DFT results

| crystal | space group | case | observed | theory | remark | result |
|---|---|---|---|---|---|---|
| Y₂Mo₃O₁₂ | Pba2, #32 | at 300 K | - | r2SCAN meta-GGA | - | isochoric volumetric heat capacity 1.86 MJ/(m³ K) |
| calcite-type CdCO₃ | - | - | - | r2SCAN+D3 | - | elastic stiffness constant C33 109 GPa; elastic stiffness constant C44 37.9 GPa; elastic stiffness constant C66 47.5 GPa |
| Sr₇W₄O₁₉ | C2/m, #12 | cobalt at an interstitial site | - | r2SCAN, against HSE06's band edges | - | donor transition level below the conduction band minimum 0.69 eV; deepest defect transition level, from the nearer of the VBM and CBM 1.41 eV; acceptor ionization energy ΔE_A from the valence band edge 3.83 eV |
| La₃ScAl₈ | P3m1, #156 | - | - | r2SCAN meta-GGA | - | imaginary dielectric function ε_2 (interband only) at 0.5 eV 85; imaginary dielectric function ε_2 (interband only) at 0.75 eV 51; imaginary dielectric function ε_2 (interband only) at 1 eV 40; imaginary dielectric function ε_2 (interband only) at 1.25 eV 35; imaginary dielectric function ε_2 (interband only) at 1.5 eV 31; imaginary dielectric function ε_2 (interband only) at 2 eV 31 |
| altaite (PbTe) | - | - | static permittivity 425 (rock-salt) | r2SCAN and r2SCAN+rVV10 | - | static dielectric constant κ 275.0 |
| NbO2 | P21/c | - | NbO2 (tetragonal, I41/a): density 5.9 g/cm³ (theoretical density), cohesive energy 6.9272 eV per atom (0 K) | r2SCAN meta-GGA | - | crystal density 6.37 g/cc; cohesive energy per atom 6.78 eV per atom; DOS at E_F 0.073 per eV per atom |
| NiGaAlO₄ | Imma, #74 | - | - | Meep, on r2SCAN with the gap of HSE06 | - | WGP ER (λ = 248 nm) 5.9 dB; wire grid polarizer transmission (248 nm) 78 % |
| Tl4V2O7 | P-3m1 | (10-10) surface, ending in 2 Tl over O, from the bulk band edges | - | HSE06 hybrid DFT | - | E_vac − E_CBM 2.62 eV |
| Sc₃RhNi₂Sn₃ | - | (10-10)-oriented film, about 13 Å thick (on the ordered crystal's own axes) | - | r2SCAN meta-GGA | - | workfunction 3.80 eV |
| MnP₂O₆ | C2/c, #15 | at 300 K | - | r2SCAN+U | - | κ_lat 4.1 W/mK; lattice thermal conductivity κ_pure of isotopically pure material 4.1 W/mK; κ_L at 100 nm grain size 3.5 W/mK; thermal diffusivity due to phonons 1.9 mm²/s; isochoric volumetric heat capacity 2.18 MJ/(m³ K); specific-heat-weighted anharmonic phonon linewidth in percent of frequency 2.4 |
| α-MgSO₄ | - | native oxygen interstitial | - | r2SCAN with HSE06 band edges | - | (+/0) donor level above the valence band 1.36 eV; (+/0) donor level below the conduction band 6.43 eV; (0/2-) transition level above the valence band 4.31 eV; (0/2-) transition level below the conduction band 3.48 eV |
| Rb2CeMnO4 | P2/m | - | - | r2SCAN+U | - | E_form -2.40 eV per atom |
| NbS | Pm-3m, #221 | - | - | r2SCAN meta-GGA | - | lowest zone-center optical phonon frequency (negative if imaginary) -86.02 1/cm |
| aragonite (CaCO₃) | - | (011) surface | CaCO3 (R-3c): surface energy 0.23 J/m² (single crystal, 298 K) | r2SCAN meta-GGA | - | surface energy per unit area 0.56 J/m2 |
| AcCrUO6 | P-31c | - | - | HSE06 hybrid DFT | - | computed direct band gap 3.16 eV; computed fundamental gap including spin–orbit effects 2.93 eV |
| In0.375Al0.625Sb/InAs on InAs(001) | - | - | - | HSE06 with spin–orbit coupling | - | band offset CBM(InAs) − CBM(In₀.₃₇₅Al₀.₆₂₅Sb) -1.352 eV; band offset VBM(In₀.₃₇₅Al₀.₆₂₅Sb) − VBM(InAs) 0.508 eV; computed E_g(In₀.₃₇₅Al₀.₆₂₅Sb) 1.144 eV; computed E_g(InAs) 0.300 eV |
| CaYAgS₃ | C2/m, #12 | - | - | r2SCAN meta-GGA | - | electron effective mass m* 0.45 m_e |
| Y₂VPd₉ | P4/mmm, #123 | - | - | r2SCAN meta-GGA | - | Y 4d PDOS per atom integrated over occupied states 2.0; centre of gravity of the occupied Y 4d states with respect to the Fermi energy -2.92 eV; V 3d PDOS per atom integrated over occupied states 3.6; centre of gravity of the occupied V 3d states with respect to the Fermi energy -2.07 eV; Pd 4d PDOS per atom integrated over occupied states 9.3; centre of gravity of the occupied Pd 4d states with respect to the Fermi energy -2.84 eV |
| Ag4Zn | Immm | - | - | r2SCAN meta-GGA | - | shear modulus 25.1 GPa; Young's modulus of elasticity 69.8 GPa; Poisson's ratio 0.39; crystal density 9.91 g/cc; modulus of hydrostatic compression 105 GPa; universal anisotropy index A^U 2.6 |
| SrNbF₆ | Fm-3m, #225 | -2.4% uniaxial strain along [110] | - | PET-OMat-S (machine-learned potential) | - | strain energy E_s 0.769 meV atom⁻¹; uniaxial stress (tension positive) -0.453 GPa |
| Nb₁₂ZnIn₃ | Pmmm, #47 | - | - | r2SCAN meta-GGA | - | PDOS(E_F) of niobium 4d orbitals per eV per atom of Nb 1.45; PDOS(E_F) of zinc 3d orbitals per eV per atom of Zn 0.052; PDOS(E_F) of indium 5s orbitals per eV per atom of In 0.037; PDOS(E_F) of indium 5p orbitals per eV per atom of In 0.40 |
| layered perovskite Sr₂RuO₄ | I4/mmm, #139 | - | - | HSE06 hybrid DFT | - | computed energy gap for one spin direction 1.49 eV |
| α-NaVO₃(001) | C2/c, #15 | 11.1 Å film | - | WC | doubtful: it includes the strain energy of another functional's geometry | surface energy per unit area 0.45 J/m2 |
| KAg₃Au₂ | P6/mmm, #191 | - | - | phonons alone in r2SCAN, at 300 K | - | electron mean free path λ at 300 K (r2SCAN) 21.8 nm |